First-principles data

Formula & Symmetry & System & expt. & Method & Remark & Result \\
\hline
tin thiohypodiphosphate (Sn2P2S6) & No. 148 & - & Sn2P2S6 (Pc): refractive index = 2.8 (single crystal, at 1313 nm) & r²SCAN+rVV10 shifted to the HSE06 gap & - & real part of the refractive index at 589 nm with the electric field perpendicular to c 3.37; refractive index n_c at 589 nm 2.75 \\
Au2RhSc & No. 119 & - & - & DFT (r2SCAN) & - & absorptive part of the interband relative permittivity at 3 eV 14; absorptive part of the interband relative permittivity at 5 eV 6.9 \\
AgIn5Se8 & No. 111 & selenium self-interstitial & - & DD-RSH-CAM & further charges may be stable & (2+/0) CTL above the VBM 0.58 eV; (2+/0) CTL below the CBM 0.93 eV \\
CuPdTiZr & No. 99 & - & - & DFT (r2SCAN) & - & ρλ figure of merit along the worst transport axis 13.7 ×10⁻¹⁶ Ω m² \\
YSc8 & I4/mmm & - & - & DFT (r2SCAN) & - & wavelength at the reflectance minimum 420 nm; reflectivity at the dip wavelength 39 % \\
hexagonal magnesium boron nitride & - & - & density = 2.4 g/cm³ (hexagonal, Mg3BN3(I), low-pressure phase, calculated from lattice parameters) & DFT (r2SCAN) & - & volumetric mass density 2.41 g/cm³; ΔE vs. competing phases 16 meV/atom; cohesive energy 4.71 eV atom⁻¹ \\
HgPb2Sn2Te5 & No. 8 & - & - & SevenNet-l3i5 (machine-learned potential) & - & minimum optical phonon frequency ω_min at the Γ point (imaginary modes negative) 16.84 1/cm \\
FeGa2MnPt2Ti2 & No. 115 & manganese-site vanadium, sublattice concentration 1/4 & - & DFT (PBEsol) & - & density of states N(E) averaged over approximately E_F ± 0.4 eV 0.516 states/eV per atom; spin polarization near E_F -4.12 %; net spin magnetic moment per cell 6.353 μ_B; maximum spin magnetic moment on a single atom 1.545 μ_B \\
AsGaRu2 & No. 123 & - & - & DFT (r2SCAN) & - & average volume per atom 13.7 Å^3/atom \\
alpha-BaHfO8P2 & - & holes & - & r²SCAN+SOC & - & 600 K Seebeck coefficient when doped to 1e+18 carriers per cubic centimeter 794 μV K⁻¹; 600 K Seebeck coefficient when doped to 1e+19 carriers per cubic centimeter 595 μV K⁻¹; 600 K Seebeck coefficient when doped to 1e+20 carriers per cubic centimeter 397 μV K⁻¹; 600 K Seebeck coefficient when doped to 1e+21 carriers per cubic centimeter 202 μV K⁻¹ \\
layered perovskite strontium orthotitanate & - & oxygen vacancy, 4e Wyckoff site, (x, y, z) = (0, 0, 0.16) & - & DD-RSH-CAM & further charges may be stable & (2+/0) CTL above the VBM 4.35 eV; (2+/0) CTL below the CBM 0.48 eV \\
AlIn2O6Ti & No. 146 & - & - & CHGNet 0.3.0 (machine-learned potential) & - & c44 50.85 GPa; ν (Hill average) 0.341; longitudinal wave speed c_L in a polycrystal 5.900 km/s; speed of sound (shear waves, polycrystal) 2.900 km/s; Debye characteristic temperature from elastic data 433.0 K \\